Computed values

MACE-MPA-0 (machine-learned potential) gives Ni3InSn3 (Cm) a Voigt–Reuss–Hill shear modulus of 41.58 GPa, a Young's modulus (Voigt–Reuss–Hill average) of 108.2 GPa, a ν_VRH of 0.301, an aggregate compressional wave velocity VP of 4.177 km s⁻¹, a polycrystalline transverse sound velocity of 2.228 km s⁻¹ and a Debye temperature from elastic constants of 281.1 K.
HSE12 gives the (010) facet of ZnMoO₄ (zinc molybdate) (P2₁/c) (10.2 Å film) a theoretical band gap Eg of 5.78 eV. Experimentally, bulk ZnMoO4 (wolframite, P2/c) has a band gap of 3.22 eV.
r²SCAN+rVV10 shifted to the HSE06 gap predicts that RbCuIrCl₆ (C2) has a long-wavelength limit of the optical refractive index n∞ of 1.97, a high-frequency dielectric constant of 3.87, a n(589 nm) of 2.69, an optical anisotropy Δn in the long-wavelength limit of 0.273, a refractive-index anisotropy at 589 nm of 1.498 and a threshold energy for direct absorption of 1 per micrometer of 1.81 eV.
r²SCAN+rVV10 predicts that SiAs₄S₈ (F4̄3m) has a net magnetic moment μ of 0.00 Bohr magnetons per atom.
r²SCAN+U predicts that K2FeMo2O8·2H2O (P-1) has a zz component of the K electric-field-gradient tensor in its principal axis system of 1.79 ×10²¹ V/m², an EFG asymmetry (K) of 0.84, an absolute value of the nuclear quadrupole coupling constant of potassium of 2.61 MHz, a highest NQR transition frequency for K of 1.45 MHz, a zz component of the Fe electric-field-gradient tensor in its principal axis system of 18.2 ×10²¹ V/m² and an EFG asymmetry (Fe) of 0.03.
r²SCAN+rVV10 predicts that YAuGeTe₃ (Cmcm) has a nearest-neighbour bond length d(Au–Te) of 2.78 Å, a nearest-neighbour bond length d(Au–Ge) of 2.91 Å and a nearest-neighbour bond length d(Y–Te) of 3.08 Å.
GGA-PBEsol gives the (112̄0) facet of Sr₃Ni₃Ga₄ (R3m) (15.4 Å film) an electron work function of 3.03 eV.
PET-OMAD-S (machine-learned potential) predicts that BeAg₂I₂Br₂ (Fmm2) has a mean atomic volume of 30.6 Å^3/atom.
r²SCAN with HSE06 band edges predicts that a substitutional Sn impurity at the Bi site (Sn_{Bi}) in ferroelectric SBT has a (1+/1-) level relative to the valence band maximum of 2.42 eV and a (1+/1-) level's depth below the conduction band minimum of 1.33 eV.
r²SCAN+rVV10 with HSE06 band edges gives 1L-MoTe₂ contacted by Au(100) (remark: this method failed a lab check: a barrier's change between two contacts, against spectra) an electron Schottky barrier of 0.676 eV and a hole Schottky barrier of 0.70 eV.
r²SCAN gives GdAg₃P₂S₈ (C2/c) a magnetic moment on the gadolinium atom of 6.98 μB.
r²SCAN gives Y₃InO₆ (Cmc2₁) (remark: signs depend on the cell's orientation) a linear electro-optic coefficient r23 of 5.05 pm/V, a linear electro-optic coefficient r33 of 3.57 pm/V, a linear electro-optic coefficient r13 of -1.51 pm/V, a linear electro-optic coefficient r51 of -0.39 pm/V and a linear electro-optic coefficient r42 of 0.21 pm/V.